Simulation summary

MnCo3B2 (space group Fmm2); r2SCAN meta-GGA; magnetic moment 6.59 μB per formula unit